Simulation summary

Compound	Space group	System	Theory	Remark	Result
scandium sesquisulfide (Sc2S3)	C2/m, #12	S interstitial	r2SCAN with HSE06 band edges	-	full width at half maximum of the emission band at 300 K for electron capture at charge +1 0.37 eV
CsAlSi	P-6m2	-	WC	-	volume per atom 31.7 Å³ per atom
CoRu4Al5 intermetallic	P4/mmm, #123	-	r²SCAN	The state that began with all its spins parallel has moments of quite other sizes, and lies 15 meV per spin above this order in r2SCAN, which is far less than in the model. So its spins don't follow the model, and none of these values can be relied on	mean-field transition temperature TMF 115 K; bandwidth of spin-wave excitations 215 meV; fastest spin-wave speed 90 km/s
NbS2	R-3m	-	r2SCAN+D3(BJ)	-	minimum optical phonon frequency ω_min at the Γ point (imaginary modes negative) 219.3 cm-1